DFT results

r2SCAN+rVV10 with HSE06 band edges predicts that orthorhombic ScAlN2 (010) [wurtzite (10-10)] contacted by orthorhombic TiSi (210) (remark: this method failed a lab check: a barrier's change between two metals on one substrate) has an electron barrier height of 1.92 eV and a hole barrier height of 2.29 eV. HSE predicts that NiIn2 (P4/mmm) has a Debye temperature from elastic constants of 273.6 K. TM gives HfAuIn (Cmcm) a formation enthalpy of -0.32 eV per atom. Experiment gives ZnTe (F-43m) an electronic permittivity of 7.28 (sphalerite). r2SCAN+rVV10 and r2SCAN predicts that sphalerite zinc telluride has a frequency of the strongest Raman-active phonon of 181 cm-1, a percentage share of the strongest Raman line in the spectrum's area of 100 and an orientationally averaged clamped-ion permittivity of 7.83. r2SCAN+rVV10 predicts that Ag3OsCl8 (C222) has a cell volume per atom of 24.6 Å3/atom. HSE gives NaLaSn2(P2S6)2 (P1) a theoretical smallest direct gap of 3.14 eV and a theoretical band gap in the presence of spin-orbit coupling of 2.97 eV. r²SCAN gives TaZn3Ga3 (R-3m) a DOS(E_F) (with SOC) of 0.19 per eV per atom. r²SCAN gives LaPd2Sn2 (P21/m) a PDOS(E_F) of lanthanum 5d orbitals per eV per atom of La of 0.83, a PDOS(E_F) of lanthanum 4f orbitals per eV per atom of La of 0.10, a PDOS(E_F) of palladium 4d orbitals per eV per atom of Pd of 0.26, a PDOS(E_F) of tin 5s orbitals per eV per atom of Sn of 0.055 and a PDOS(E_F) of tin 5p orbitals per eV per atom of Sn of 0.46.